DFT results

According to r2SCAN+SOC, HfZrTiNi₃PdAs₄ (Pm, no. 6) (remark: The undoped crystal's own electrons and holes change the coefficient by 10 μV/K or more up to 10²⁰ per cm³ at 300 K, up to 10²¹ at 600 K and up to 10²¹ at 900 K, and the second set's often at heavier doping and lower temperature too. Those values, of which some even have their sign reversed, hang on the overlap, and on giving electrons and holes the same relaxation time. r2SCAN can close a real gap. HSE06 gives these bands no gap) has an undoped electrical conductivity over relaxation time along the best-conducting direction at 300 K of 24 ×10¹⁸ per Ω m s, an undoped electrical conductivity over relaxation time along the best-conducting direction at 600 K of 30 ×10¹⁸ per Ω m s, an undoped electrical conductivity over relaxation time along the best-conducting direction at 900 K of 38 ×10¹⁸ per Ω m s, an intrinsic conductivity per relaxation time σ/τ at 300 K along the second most conductive axis of 12 ×10¹⁸ per Ω m s, an intrinsic conductivity per relaxation time σ/τ at 600 K along the second most conductive axis of 15 ×10¹⁸ per Ω m s and an intrinsic conductivity per relaxation time σ/τ at 900 K along the second most conductive axis of 19 ×10¹⁸ per Ω m s.

According to HSE06+SOC, TaSiAs (P4/nmm, no. 129) has an undoped electrical conductivity over relaxation time at 300 K of 110 ×10¹⁸ per Ω m s, an undoped electrical conductivity over relaxation time at 600 K of 120 ×10¹⁸ per Ω m s and an undoped electrical conductivity over relaxation time at 900 K of 130 ×10¹⁸ per Ω m s.